Simulation summary

crystal  symmetry  system  theory  result
bulk PtGa  -  -  r²SCAN  reaction volume change ΔV/V0 (elements → compound) -13.7 %; heat of formation -130.4 kJ/mol; energy above the convex hull of competing phases -11.0 kJ/mol
MgMnIr2  P4/mmm  -  r²SCAN  energy above the ground-state hull 46 meV/atom; cohesion energy 5.19 eV/atom; electronic density of states at the Fermi level N(EF) 0.60 per eV per atom; γ_bare 5.64 mJ/(mol K²); ρ 13.54 g/cm³; SOC-corrected formation energy -0.377 eV/atom
1T-VTe2  -  +1.5% biaxial strain parallel to (0001)  PBEsol+DMFT  electronic heat capacity coefficient 17.268 mJ/(mol K²)
TiRuCoGa  F-43m  at 4 GPa  PBEsol+DMFT  electronic heat capacity coefficient 1.148 mJ/(mol K²)
Mn3Cr3O8  C2/m  -  r2SCAN+U  Cv(50 K) 22 J/(mol K); Cv(100 K) 83 J/(mol K); Cv(200 K) 196 J/(mol K); Cv(298 K) 260 J/(mol K); Cv(600 K) 322 J/(mol K); Cv(1000 K) 339 J/(mol K)
ScZr3Ti2  P-62m  -  r²SCAN  energy above the ground-state hull 68 meV/atom; cohesion energy 5.02 eV/atom; electronic density of states at the Fermi level N(EF) 0.70 per eV per atom; γ_bare 9.84 mJ/(mol K²); ρ 5.26 g/cm³
GaRuO4  P21/c  -  r²SCAN  vibrational entropy S_vib at T = 50 K 3.6 J/(mol K); vibrational entropy S_vib at T = 100 K 18.6 J/(mol K); vibrational entropy S_vib at T = 200 K 59.4 J/(mol K); vibrational entropy S_vib at T = 298 K 98.4 J/(mol K); vibrational entropy S_vib at T = 600 K 186.0 J/(mol K); vibrational entropy S_vib at T = 1000 K 258.6 J/(mol K)
PaSiBr  R-3m  -  r2SCAN+rVV10  energy above the ground-state hull 8 meV/atom; cohesion energy 5.40 eV/atom; electronic density of states at the Fermi level N(EF) 0.49 per eV per atom; γ_bare 3.48 mJ/(mol K²); ρ 7.52 g/cm³; SOC-corrected formation energy -1.010 eV/atom
LuZn11  Pm-3m  -  r2SCAN, quasi-harmonic to first order, at constant pressure, with the electrons' part, if any  r2SCAN-calculated heat capacity Cp at 300 K 298 J/(mol K)
BaPr2CuO5  P4/mbm  -  r²SCAN  vibrational entropy S_vib at T = 50 K 18.9 J/(mol K); vibrational entropy S_vib at T = 100 K 67.5 J/(mol K); vibrational entropy S_vib at T = 200 K 160.2 J/(mol K); vibrational entropy S_vib at T = 298 K 231.3 J/(mol K); vibrational entropy S_vib at T = 600 K 374.4 J/(mol K); vibrational entropy S_vib at T = 1000 K 486.0 J/(mol K)
RuAgCo  P3m1  -  PBEsol+DMFT  electronic heat capacity coefficient 23.430 mJ/(mol K²)
RhPt2  I4/mmm  -  PBEsol+DMFT  electronic heat capacity coefficient 15.072 mJ/(mol K²)
TiTaCo4Ni2  Pmm2  -  PBEsol+DMFT  electronic heat capacity coefficient 29.840 mJ/(mol K²)
B2 YIn  -  -  a learned potential, harmonic, at constant volume, without any electrons' part, on a structure that the potential relaxed and DFT didn't  harmonic heat capacity at 298 K by a learned potential 48.6 J/(mol K)
HfZrN2O  I4mm  -  PET-OMAD-S (machine-learned potential)  softest optical mode frequency at q = 0 (negative if unstable) 171.1 cm⁻¹; directionally averaged linear coefficient of thermal expansion (CTE) at 300 K 0.461 ppm/K; heat-capacity-weighted average of the mode Grüneisen parameters at 300 K 0.120; Cp at 300 K 94.30 J/(mol K); standard entropy at 298.15 K 102.05 J/(mol K)
YSiH  Cmcm  -  r2SCAN, harmonic, at constant volume  harmonic heat capacity CV at 298 K (r2SCAN) 51.0 J/(mol K)